{"compound": "Hg2Cd3MgSe6", "space_group": "P3m1, #156", "method": "HSE", "lowest ω_opt(Γ) (< 0 if imaginary) [cm-1]": 20.15}
{"compound": "pyrite-type PbO2", "method": "GGA-PBEsol", "lowest ω_opt(Γ) (< 0 if imaginary) [cm-1]": -40.15}
{"compound": "ordered BeS0.5Se0.5", "space_group": "P-4m2, #115", "system": "+1% biaxial strain in the (100) plane", "method": "r²SCAN", "lowest ω_opt(Γ) (< 0 if imaginary) [cm-1]": 192.5, "directionally averaged lattice thermal conductivity κ_L at 300 K [W/m-K]": 71.49, "phonon thermal conductivity κ_ph in the plane normal to c at 300 K [W/m-K]": 77.87, "lattice thermal conductivity in the c direction at 300 K [W/m-K]": 58.74, "average lattice thermal conductivity of the isotopically pure crystal at 300 K [W/m-K]": 86.70}
{"compound": "γ-P3N5", "space_group": "Imm2, #44", "system": "at 8 GPa", "method": "r²SCAN", "lowest ω_opt(Γ) (< 0 if imaginary) [cm-1]": 275.6, "directionally averaged lattice thermal conductivity κ_L at 300 K [W/m-K]": 110.1, "average lattice thermal conductivity of the isotopically pure crystal at 300 K [W/m-K]": 110.4}
{"compound": "Zn2AgNiSr", "space_group": "Cmcm, #63", "method": "MACE-MPA-0 (machine-learned potential)", "lowest ω_opt(Γ) (< 0 if imaginary) [cm-1]": 54.33}
{"compound": "TaCs3Se2Po2", "space_group": "Fmm2, #42", "method": "HSE", "lowest ω_opt(Γ) (< 0 if imaginary) [cm-1]": 25.83}
{"compound": "PtHfSSe3", "space_group": "P3m1, #156", "method": "r²SCAN+D3(BJ)", "lowest ω_opt(Γ) (< 0 if imaginary) [cm-1]": 22.73}
{"compound": "Y2CoPtB", "space_group": "P4/mmm", "system": "-1.5% biaxial strain in the (110) plane", "method": "GGA-PBEsol", "lowest ω_opt(Γ) (< 0 if imaginary) [cm-1]": -47.59}